PBE+D3(BJ) gives SnMoTe₄ [P2₁/m] a unit-cell volume (Z = 2) of 321.9 Å³.
PBE+U predicts that Cs₂K₂Fe₃O₆ [C2/m] has a unit-cell volume of 546.3 Å³, a number of atoms in the cell of 26 and a volume per atom of 21.01 Å³.
PET-OMat-S (machine-learned potential) gives AgGd2Ge2 [P4/mbm] a unit-cell volume of 225.5 Å³, a number of atoms in the cell of 10 and a volume per atom of 22.55 Å³.
DFT (PBEsol) predicts that Ca2RuPdZn [Imm2] has a unit-cell volume (Z = 2) of 201.4 Å³.
HSE06 hybrid DFT gives Ta₂Co₂GeSi [Pmc2₁] a unit-cell volume (12 atoms) of 159.6 Å³.
SevenNet-0 (machine-learned potential) predicts that Mo₆Al₂C [I4/mmm] has a unit-cell volume of 263.5 Å³, a number of atoms in the cell of 18 and a volume per atom of 14.64 Å³.
r2SCAN meta-GGA predicts that WCo₄Rh₄ [Cm] has a unit-cell volume (Z = 2) of 232.4 Å³.
SG4 gives Hg₂SnGeP₄ [I4̄] a unit-cell volume (16 atoms) of 374.5 Å³.
r2SCAN+rVV10 gives NbSn4S8Se2 [P3m1] a unit-cell volume (Z = 1) of 343.7 Å³.
DFT (PBEsol) gives Cs₂AgF₅ [P4/mmm] a unit-cell volume (8 atoms) of 174.5 Å³.
DFT (PBEsol) gives Hf₁₀Ga₆C [P3̄1m] a unit-cell volume of 305.7 Å³, a number of formula units Z of 1 and a volume per atom of 17.98 Å³.
DFT (PBEsol) gives AgAlGeO₄ [I4̄] a unit-cell volume (14 atoms) of 198.5 Å³ and a volume per atom of 14.18 Å³.
r2SCAN meta-GGA gives AgAlTi₂O₆ [Immm] a unit-cell volume (Z = 4) of 542.4 Å³.
r2SCAN+rVV10 predicts that KCaSb [P4/nmm] has a unit-cell volume of 230.1 Å³, a number of formula units Z of 2 and a volume per atom of 38.35 Å³.
r2SCAN+rVV10 gives lead(II) metavanadate (PbV₂O₆) [C2/m] a unit-cell volume of 493.2 Å³ and a number of formula units Z of 4.
MACE-MPA-0 (machine-learned potential) predicts that ZnCdTe2 [R3m] has a unit-cell volume (hexagonal axes) of 398.8 Å³ and a number of formula units Z of 3.
r2SCAN meta-GGA gives HfPt [Pnma] a unit-cell volume of 149.1 Å³ and a number of atoms in the cell of 8.
PET-OMat-S (machine-learned potential) predicts that In₂PSb [R3̄m] has a unit-cell volume (hexagonal axes, 12 atoms) of 301.6 Å³ and a volume per atom of 25.14 Å³.
r2SCAN meta-GGA gives KHgSb [P63/mmc] a unit-cell volume of 207.7 Å³ and a number of formula units Z of 2.
SCAN gives ScHfMo4 [F-43m] a unit-cell volume of 427.0 Å³ and a number of formula units Z of 4.
DFT (PBEsol) predicts that ZrTiTa₂Si₂ [I4mm] (remark: doubtful: it relaxed to a cell whose proportions differ from the given one's by over 8%) has a unit-cell volume of 204.3 Å³ and a number of formula units Z of 2.
WC predicts that Al₄N₂PAs [I4̄2m] has a unit-cell volume (16 atoms) of 246.6 Å³ and a volume per atom of 15.41 Å³.
r2SCAN meta-GGA gives PtScN [P4/nmm] a unit-cell volume of 77.88 Å³ and a number of formula units Z of 2.
DFT (PBE) gives TaNb3C4 [Pm-3m] a unit-cell volume of 90.00 Å³, a number of formula units Z of 1 and a volume per atom of 11.25 Å³.